Compound; Symmetry; Case; Functional; Theoretical band gap Eg [eV]
Al2PSb; P-4m2; uniaxial strain ε = +1.5% along [001]; PBE+D3; 0.61
Ba3TlN3; P63/m; -; hybrid DFT (HSE06); 1.14